IGZO in R3m, (11-20) surface, outermost layer ZnInGaO4, subsurface ZnInGaO4 / DFT (r2SCAN) / isotropic surface stress f (tensile positive) 1.2 N/m
PdUSb in P6_3/mmc, (10-10) surface, outermost layer a half-occupied layer of U, subsurface PdSb / DFT (r2SCAN) / isotropic surface stress f (tensile positive) -1.3 N/m